At the PBEsol+U level, orthorhombic EuPtGa3 (Fmm2) (remark: another spin order may be lower) shows a total magnetic moment per formula unit of 7.06 μB.